Simulation summary

formula, space group, case, theory, (+/0) level relative to the valence band maximum [eV], (+/0) level's depth below the conduction band minimum [eV]
AgCd2InS4, I-42m, Y on Cd's site, r2SCAN+rVV10 with HSE06 band edges, 1.74, 0.02